At the r²SCAN+rVV10 with HSE06 band edges level, Cr replacing As in As₂SO₆ [P2₁2₁2, No. 18] shows a transition level ε(+/2+) measured down from the CBM of 5.48 eV, a transition level ε(0/+) measured from the VBM of 0.97 eV, a transition level ε(0/+) measured down from the CBM of 4.82 eV, a transition level ε(-/0) measured from the VBM of 3.50 eV and a transition level ε(-/0) measured down from the CBM of 2.29 eV.